Computed values

As1 Cr1 O4 [Imma]
functional: r²SCAN+U
B/G ratio: 1.62
longitudinal sound velocity v_L: 6.75 km s⁻¹
v_t: 3.93 km s⁻¹
Debye sound velocity v_D: 4.36 km s⁻¹
Debye temperature (Θ_D): 555 K
amorphous limit of the lattice thermal conductivity: 1.5 W m-1 K-1

M'-type YTaO4, magnesium atom occupying an yttrium lattice site (MgY)
functional: DD-RSH-CAM
transition level ε(2+/3+) measured from the VBM: 1.20 eV
transition level ε(2+/3+) measured down from the CBM: 5.73 eV

ordered Ba0.5Sr1.5Zn [C2/m]
functional: r2SCAN
cell volume per atom: 42.6 Å^3/atom

ZrSi contact to AlAs(001)
functional: r2SCAN
energy per unit interface area: 0.943 J m-2

Pt1 Sb1 Si1 [Pbca]
functional: HSE06 + SOC
relaxation-time-normalized electrical conductivity of the undoped crystal at room temperature: 0.0016 ×10¹⁸ per Ω m s
relaxation-time-normalized electrical conductivity of the undoped crystal at 600 K: 0.20 ×10¹⁸ per Ω m s
relaxation-time-normalized electrical conductivity of the undoped crystal at 900 K: 1.3 ×10¹⁸ per Ω m s

ordered In0.5Ga0.25Al0.25Sb0.75P0.25 [P1]
functional: PBEsol+D3(BJ)
remark: doubtful: the gap is so narrow that the bands may be inverted
electron band mass: 0.02 m₀

In3 Li2 Na1 Nb3 Rh3 [Imm2]
functional: HSE06
remark: doubtful
electron band mass: 0.29 m₀

cubic perovskite CsHgF3 [Pm-3m], (210)-oriented surface, outermost layer half a layer of CsF, subsurface HgF2
functional: r2SCAN
mean of the two principal surface stresses (tension positive): 0.0 N/m

Al1 B1 Ca1 O4 [Ccc2], lithium atom occupying a calcium lattice site (LiCa)
functional: r²SCAN with HSE06 band edges
remark: further charges may be stable
transition level ε(-/0) measured from the VBM: 2.20 eV
transition level ε(-/0) measured down from the CBM: 4.38 eV

ordered GeSe0.25Te0.75 [Pm], neutral vacant tellurium site (VTe) (site 2 of 2), 32-atom simulation cell, with respect to the elemental phases
functional: GAM
remark: doubtful: it includes the strain energy of another functional's geometry
formation energy E_f: 1.06 eV

double perovskite Sr2GdRuO6, at 300 kelvin
functional: r2SCAN
3rd-order/2nd-order force ratio in percent for thermal displacements with classical statistics: 15
percentage share of four-phonon interactions in the scattering of heat-conducting phonons: 10
coherences' conductivity κ_C as a percentage of total lattice thermal conductivity: 13

Gd1 O6 Y3 [C2], at 600 kelvin
functional: r2SCAN
wavenumber below which modes carry 50% of the heat in a polycrystal with 100 nm grains: 63 cm^-1
wavenumber below which modes carry 90% of the heat in a polycrystal with 100 nm grains: 139 cm^-1